First-principles data

DFT-r2SCAN gives NaPt2S3 in P63mc an E_f of -0.74 eV/atom.

vdW-DF-cx predicts that RhGd in No. 221 has an E_f of -0.77 eV/atom. Measurements on RhGd (Pm-3m) find a formation enthalpy of -140 kJ/mol, or -0.75 eV/atom (298 K, high temperature calorimetry).

DFT-r2SCAN gives TiCaS₃ in No. 1 an E_f of -1.77 eV/atom.

r2SCAN+rVV10 predicts that WTlKS₄ in No. 11 has an E_f of -0.85 eV/atom.

DFT-r2SCAN predicts that GaMn in No. 12 has an E_f of -0.19 eV/atom.

r2SCAN+SOC predicts that Ti₂WC₃ in No. 8 has an E_f of -0.25 eV/atom.

r2SCAN+rVV10 predicts that a random alloy of HgS0.738Te0.262 in P3221 has an E_f of -0.20 eV/atom.

SCAN+rVV10 predicts that Pb₂NaYS₄ in No. 10 has an E_f of -1.36 eV/atom.

r2SCAN+rVV10 gives pyrite-type MgTe₂ an E_f of -0.72 eV/atom.

MACE-MPA-0 (machine-learned potential) predicts that LaYCu2O4 in P-3m1 has an E_f of -2.47 eV/atom.

DFT-HSE06 gives CaAsP₂ in No. 2 an E_f of -0.66 eV/atom.

DFT-r2SCAN predicts that Ir₃Zr₄ in No. 166 has an E_f of -0.82 eV/atom.